DFT results

[r2SCAN meta-GGA] CaCuGa [Imm2] (remark: metallic, and in good metals electrons carry most of the heat): bulk over shear modulus = 1.88, longitudinal sound speed = 4.63 km/s, transverse sound speed = 2.58 km/s, mean sound speed = 2.87 km/s, Debye temperature = 318 K, minimum lattice thermal conductivity = 0.75 W/(m K)
[HSE06 + SOC] pyrargyrite silver orthothioantimonite, hole transport: highest power factor over relaxation time (300 K) = 3.1 ×10¹⁰ W/(m K² s), highest power factor over relaxation time (600 K) = 8.4 ×10¹⁰ W/(m K² s), highest power factor over relaxation time (900 K) = 15 ×10¹⁰ W/(m K² s)
[r²SCAN+rVV10 with HSE06 band edges] P-3m1 Ge2Sb2Te5(0001) on Fm-3m HfO2(111): valence offset (film less substrate) = 3.32 eV, conduction offset (film less substrate) = -1.78 eV
[r2SCAN meta-GGA] Ba2CaIn2O6 [I4/mmm]: static permittivity = 22
[HSE06 hybrid DFT] triclinic MgS₂O₇ (magnesium disulfate) [P1̄, No. 2], Mg vacancy, site 1a at 0 0 0 (remark: further charges may be stable): transition level above valence band (0/-1) = 1.18 eV, transition level below conduction band (0/-1) = 6.68 eV, transition level above valence band (-1/-2) = 1.80 eV, transition level below conduction band (-1/-2) = 6.06 eV
[GW (G₀W₀@r²SCAN)] monoclinic CuCrO₂ (copper(I) chromite) [C2/m, No. 12], neutral H interstitial defect, 32-atom cell (remark: doubtful): computed widest gap near the Fermi level = 0.962 eV [measured: undoped CuCrO2 (R-3m): band gap 3.2 eV]
[DFT (PBEsol)] hexagonal Nb₄InB₂P [P6̄m2, No. 187]: lowest optical phonon at the zone centre (negative if imaginary) = 82.24 cm⁻¹
[r2SCAN meta-GGA] trigonal Tl₃CaCu₂F₉ [P3̄m1, No. 164]: states at Fermi level with spin-orbit coupling = 0.10 per eV per atom
[r²SCAN+rVV10] rhombohedral Sb₂PoTe₂ [R3̄m, No. 166]: density = 7.01 g/cm³, energy above competing phases = 15 meV/atom, cohesive energy = 2.69 eV/atom, states at Fermi level = 0.00 per eV per atom
[HSE06 hybrid DFT] h-BN [P63/mmc], C on B's site next to Mg on B's site (remark: C_B–Mg_B(-2) has rearranged away from the named sites): transition level above valence band (0/-2) = 4.93 eV, transition level below conduction band (0/-2) = 0.62 eV
[r2SCAN meta-GGA] Ag6(PF6)F6 [R-3] (remark: elastically unstable): elastic constant (C11) = 56.2 GPa, elastic constant (C12) = 51.0 GPa, elastic constant (C13) = 33.7 GPa, elastic constant (C33) = 41.7 GPa, elastic constant (C44) = -1.5 GPa, elastic constant (C14) = 0.7 GPa
[r2SCAN meta-GGA] monoclinic Sc₆GaAs₂Se₃ [C2/m, No. 12]: plasma frequency = 3.01 eV, rms Fermi velocity = 4.89 ×10⁵ m/s, resistivity times mean free path = 28.7 ×10⁻¹⁶ Ω m², lowest plasma frequency = 2.74 eV, highest plasma frequency = 3.15 eV, resistivity times mean free path along best axis = 25.5 ×10⁻¹⁶ Ω m²
[MACE-MPA-0 (machine-learned potential)] InAl2GaBAs5 [Cm], +3% biaxial strain in the (001) plane, other dimensions held: lowest optical phonon at the zone centre (negative if imaginary) = 53.73 cm⁻¹
[PBEsol+DMFT] rhombohedral Ba₂PtNi [R3m, No. 160]: largest lasting moment of a d shell in the paramagnet = 0.190 μB, largest instantaneous moment of a d shell = 0.957 μB
[HSE06 + SOC] monoclinic Bi₃InSn₂Se₈ [C2/m, No. 12]: undoped conductivity over relaxation time (third, 300 K) = 0.094 ×10¹⁸ per Ω m s, undoped conductivity over relaxation time (third, 600 K) = 0.36 ×10¹⁸ per Ω m s, undoped conductivity over relaxation time (third, 900 K) = 0.59 ×10¹⁸ per Ω m s
[DFT-LDA] cubic Pd₃In [Pm3̄m, No. 221], +1.5% biaxial strain in the (111) plane, other dimensions held: lowest optical phonon at the zone centre (negative if imaginary) = 118.0 cm⁻¹